Simulation summary

compound & space group & system & functional & remark & result & experimental value \\
\hline
trigonal K3DyV2O8 & P-3m1, #164 & - & GW (G0W0 from r2SCAN) & 4f levels left out & calculated least direct gap 6.15 eV; quasiparticle weight at valence top 0.75; quasiparticle weight at conduction bottom 0.77 & - \\
tetragonal Pt9InSn2 & P4/mmm, #123 & - & r2SCAN & - & permittivity at 633 nm (ε1) 6.8; permittivity at 633 nm (ε2) 46 & - \\
tetragonal Li4UO5 & I4/m, #87 & conduction electrons & r2SCAN with spin–orbit coupling & The electrons are so heavy that they may hop rather than move in bands, which the calculation assumes & Seebeck coefficient at 300 K (doping 1e+18 per cm³) -846 μV/K; Seebeck coefficient at 300 K (doping 1e+19 per cm³) -648 μV/K; Seebeck coefficient at 300 K (doping 1e+20 per cm³) -449 μV/K; Seebeck coefficient at 300 K (doping 1e+21 per cm³) -247 μV/K & - \\
zinc-blende ZnS & - & H–Cl defect pair (H_i–Cl_S) & r2SCAN & Cl_S–H_i(+2) is lower with its parts further apart & transition level above valence band (+2/0) 0.99 eV & - \\
rhombohedral W2MoRh & R-3m, #166 & with the lattice vectors of W2MoCo & BEEF-vdW & - & density of states within about 0.2 eV of the Fermi level 1.095 states/eV per atom; mean Fermi velocity 3.939 10⁵ m/s & - \\
orthorhombic Cs2CdSn3Se8 & P212121, #19 & - & r2SCAN & - & formation energy -0.8 eV/atom & - \\
CuHg2AlSe4 & I-42m & - & rSCAN & - & volume 25 Å³/atom & - \\
Cu2GeTe1.467S1.533 & Imm2, #44 & random solid solution & r2SCAN+rVV10 & - & formation energy -0.2 eV/atom & - \\
tetragonal WFeCo2 & P4/mmm, #123 & - & r2SCAN & - & absorption of a small sphere in water (400 to 700 nm) 7.4 μm²/μm³; absorption of a small sphere in water (700 to 1350 nm) 2.0 μm²/μm³ & - \\
monoclinic HfGe2MoTe3O2F16 & C2, #5 & - & r2SCAN & - & electronic permittivity by r2SCAN 3.20 & - \\
monoclinic ordered Rb0.5K0.5NH2 & Pm, #6 & - & r2SCAN+rVV10 & - & electrons per atom (filled shells, Rb 4p) 6.0; band centre from the valence band top (filled shells, Rb 4p) -10.33 eV; electrons per atom (filled shells, K 3p) 6.0; band centre from the valence band top (filled shells, K 3p) -13.36 eV; electrons per atom (filled shells, N 2p) 4.5; band centre from the valence band top (filled shells, N 2p) -2.45 eV & - \\
rhombohedral HfIrNiSi3 & R3m, #160 & - & LDA & - & density of states within about 0.4 eV of the Fermi level 0.305 states/eV per atom & - \\
rhombohedral Li2MgCoN2 & R3m, #160 & - & LDA & not the ground state & density of states within about 0.4 eV of the Fermi level 0.494 states/eV per atom; spin polarisation near the Fermi level -3.94 %; largest spin moment on one atom 1.315 μB & - \\
monoclinic Lu2(CN2)3 (lutetium carbodiimide) & C2/m, #12 & - & r2SCAN & - & density 5.89 g/cm³; energy above competing phases 17 meV/atom; cohesive energy 6.37 eV/atom & - \\
monoclinic Rh16Pt7Cu & Cm, #8 & (2 0 -3) surface & r2SCAN & - & surface energy 2.5 J/m2 & - \\
hexagonal Rh2SnBi & P-6m2, #187 & - & r2SCAN & - & field gradient Vzz (Rh) -7.28 ×10²¹ V/m²; field gradient's asymmetry (Rh) 0.00; field gradient Vzz (Sn) 9.62 ×10²¹ V/m²; field gradient's asymmetry (Sn) 0.00; field gradient Vzz (Bi) 20.0 ×10²¹ V/m²; field gradient's asymmetry (Bi) 0.00 & - \\
monoclinic ScNb2O6 & P21/c, #14 & - & r2SCAN & - & mean Bader basin volume (Sc) 8.5 Å³; mean Bader basin volume (Nb) 9.6 Å³; mean Bader basin volume (O) 13.2 Å³ & - \\
Mg2Ag7Al2 & Imm2 & - & r2SCAN & - & interband ε2 (3 eV) 9.3; interband ε2 (5 eV) 2.8 & - \\
rhombohedral Cs3Tl2Cl9 (cesium enneachlorodithallate(III)) & R-3c, #167 & - & r2SCAN+rVV10 & - & shear modulus 9.5 GPa; Young's modulus 24.2 GPa; Poisson ratio 0.28; density 4.40 g/cm³; hydrostatic bulk modulus 18.2 GPa; universal anisotropy index 0.24 & - \\
tetragonal CoIn8 & I422, #97 & - & r2SCAN & - & formation energy 0.0 eV/atom & - \\
InAlAs2(110) with a RuAl overlayer & - & - & r2SCAN & - & interface energy 1.08 J/m² & - \\
cubic Tl2ZnCoF6 & Fm-3m, #225 & - & r2SCAN+U shifted to the HSE06 gap & - & refractive index at long wavelengths 1.82; electronic permittivity 3.31; refractive index at 589 nm 1.85; Abbe number 35; onset of direct absorption at 1 per μm 5.11 eV; calculated onset above band gap 0.38 eV & - \\
triclinic AuAlTe2 & P-1, #2 & - & r2SCAN+rVV10 & - & calculated least direct gap with spin-orbit coupling 1.06 eV & - \\
monoclinic NaAlMo2O8 (sodium aluminum molybdate) & C2/c, #15 & - & HSE06 & - & calculated least direct gap 5.43 eV; calculated band gap with spin-orbit coupling 5.32 eV & optical gap 4.5 eV (monoclinic, ceramic, diffuse reflectance) \\